DFT results

Task: estimate the DFT (r2SCAN) result for trigonal Li2ThP2 (space group P-3m1) (calculated at 300 K).
Answer: median mean free path of heat carriers 60 nm, median v_g of heat-carrying phonons 2.6 km/s and median relaxation time of heat-carrying phonons 20 ps

Task: estimate the DFT (r2SCAN) result for monoclinic barium bromate (Ba(BrO3)2) (space group C2/c).
Answer: r.m.s. amplitude of vibration of barium parallel to the a axis at 298 K 0.104 Å, r.m.s. amplitude of vibration of barium parallel to the b axis at 298 K 0.121 Å, rms vibrational amplitude of barium in the c direction at 298 K 0.105 Å, r.m.s. amplitude of vibration of bromine parallel to the a axis at 298 K 0.106 Å, r.m.s. amplitude of vibration of bromine parallel to the b axis at 298 K 0.132 Å and rms vibrational amplitude of bromine in the c direction at 298 K 0.113 Å

Q: What does r2SCAN+U+rVV10 give for C3H7MnNO7 (space group P212121)?
A: The C 2p orbital occupancy per atom is 1.9, the occupied C 2p band centre relative to the VBM is -7.20 eV, the O 2p orbital occupancy per atom is 4.7 and the occupied O 2p band centre relative to the VBM is -4.52 eV.

Task: estimate the r2SCAN+rVV10 result for rhombohedral Ca2PdSi (space group R3m).
Answer: compression modulus 30 GPa

Task: estimate the DFT (r2SCAN) result for orthorhombic ordered Ba1.5Sr0.5Si (space group Pmc21).
Answer: r.m.s. amplitude of vibration of silicon parallel to the a axis at 298 K 0.137 Å, r.m.s. amplitude of vibration of silicon parallel to the b axis at 298 K 0.130 Å and rms vibrational amplitude of silicon in the c direction at 298 K 0.144 Å

Task: estimate the HISS result for orthorhombic VRh (space group Cmmm) (ε_biax = +3% in the (100) plane) (remark: without LO-TO splitting).
Answer: highest phonon wavenumber at q = 0 (without LO–TO splitting) 362 cm^-1

Task: estimate the DFT (r2SCAN) result for SrPtN (space group P4/mmm).
Answer: real part of the dielectric constant at a wavelength of 633 nm -1.3 and absorptive part ε_2 of the complex permittivity for 633 nm light 2.4

Q: What does r2SCAN+rVV10 give for LaSeF(0001) covered by As2Te3(001)?
A: The ideal work of separation is 0.37 J/m^2, the smallest cross-interface atomic separation is 2.89 Å and the interface dipole potential step ΔV is 0.41 eV.